Q: What does r2SCAN give for W₃Ti in Pm3̄n, #223?
A: The unit cell volume is 129.2 Å³, the number of formula units Z is 2 and the volume per atom is 16.15 Å³.

Q: What does PBEsol give for KAlTi₂O₆ in C2/c, #15?
A: The unit cell volume is 590.0 Å³ and the number of formula units Z is 4.

Q: What does r2SCAN give for ZnPtIrO6 in P-31c?
A: The unit cell volume (18 atoms) is 198.5 Å³ and the volume per atom is 11.03 Å³.

Q: What does PBEsol give for Fe₅Co in Cmmm, #65?
A: The unit cell volume (12 atoms) is 131.4 Å³.

Q: What does r2SCAN give for ordered CaGe₀.₅Si₀.₅ in Amm2, #38?
A: The unit cell volume (8 atoms) is 193.2 Å³.

Q: What does r2SCAN give for VMoN in P4/nmm?
A: The unit cell volume (Z = 2) is 66.07 Å³.

Task: estimate the PBEsol result for W₂TiB₂ in P4/mbm, #127.
Answer: unit cell volume (10 atoms) 111.1 Å³

Task: estimate the r2SCAN result for NiIrGe2 in Pmn21.
Answer: unit cell volume (8 atoms) 116.8 Å³

Task: estimate the mBEEF result for BeZnSeTe in R3m.
Answer: unit cell volume (hexagonal axes, 12 atoms) 273.6 Å³

Task: estimate the PBEsol result for Pd₃In₂ in Fddd, #70.
Answer: unit cell volume (Z = 8) 684.4 Å³

Q: What does HSE06 give for MgAl₂Te₄ in I4̄, #82?
A: The unit cell volume is 458.8 Å³, the number of atoms in the cell is 14 and the volume per atom is 32.77 Å³.

Task: estimate the r2SCAN result for BaPd₂Al₅ in Immm, #71.
Answer: unit cell volume 317.0 Å³ and number of atoms in the cell 16

Q: What does PBEsol give for Ta₆CuPd₃ in Amm2, #38 (remark: doubtful: it relaxed to a cell whose proportions differ from the given one's by over 8%)?
A: The unit cell volume is 322.1 Å³ and the number of formula units Z is 2.

Q: What does SevenNet-0 (machine-learned potential) give for ordered In₀.₂₅Ga₀.₇₅P in P3m1, #156?
A: The unit cell volume (8 atoms) is 177.3 Å³.

Q: What does r2SCANh give for CaCu₂S₂ in P3̄m1, #164?
A: The unit cell volume (5 atoms) is 85.80 Å³.

Task: estimate the PBE result for YOs4Sb12 in Im-3.
Answer: unit cell volume (Z = 2) 835.4 Å³